Computed values

CuSr [P6₃/mmc] / GGA-PBEsol / phonon-limited resistivity at 300 K along the best direction: 10.83 μΩ cm / ratio of the highest to the lowest resistivity by direction: 1.28 / phonon-limited resistivity at 77 K by Ziman's formula: 2.48 μΩ cm / rise of the phonon-limited resistivity with temperature at 300 K: 0.348 % per K / Drude lifetime of the electrons at 300 K: 27.9 fs / plasma energy in PBEsol: 3.72 eV